Simulation summary

Formula; Space group; System; Method; Remark; Result
LiAcOBr2; P4/nmm; -; r²SCAN shifted to the HSE06 gap; -; "static refractive index n(0) 1.89; optical permittivity ε_opt 3.59; index of refraction at 589 nm 1.93; double refraction at long wavelengths 0.022; double refraction for 589 nm light 0.023; constringence 39"
K2NpW3O12; R-3m; -; r²SCAN+U; -; calculated band-gap energy 1.72 eV
CaCd2Sb2; P-3m1; -; r²SCAN+rVV10; -; "calcium electric field gradient (Vzz) 0.39 ×10²¹ V/m²; EFG asymmetry parameter η at the Ca site 0.00; magnitude of the Ca quadrupole coupling constant 0.382 MHz; highest-frequency Ca NQR line 0.082 MHz; cadmium electric field gradient (Vzz) 0.72 ×10²¹ V/m²; EFG asymmetry parameter η at the Cd site 0.00"
wurtzite gallium mononitride; -; O hopping between interstitial positions, neutral; RPA+ on HSE06's orbitals; this method missed its lab check; hopping barrier within the (0 0 1) plane 1.86 eV
La2Pd4Zn3Sn; P-4m2; -; DFT-r2SCAN; -; "lanthanum electric field gradient (Vzz) -1.81 ×10²¹ V/m²; EFG asymmetry parameter η at the La site 0.27; magnitude of the La quadrupole coupling constant 9.00 MHz; highest-frequency La NQR line 1.91 MHz; tin electric field gradient (Vzz) -5.06 ×10²¹ V/m²; EFG asymmetry parameter η at the Sn site 0.00"
Sc4Pd2AgIn; R-3m; +1% (11-20) biaxial strain; rMS-RPBEl; -; DOS within ~0.2 eV of EF 0.626 states/eV per atom
HfAu3Al; Pm-3m; -; DFT-r2SCAN; -; "minimum gold–aluminum bond distance d_min 2.72 angstrom; minimum hafnium–gold bond distance d_min 2.89 angstrom; NN Au–Au separation 2.93 angstrom"
melt-quenched amorphous Cu–Zr (59 at.% Cu and 41 at.% Zr); -; -; DFT-r2SCAN; a learned potential made the glass; "mass per unit volume 7.612 g/cm³; mean coordination number ⟨r⟩ 12.07; average bond distance 2.841 angstrom; formation energy per atom -0.060 eV per atom"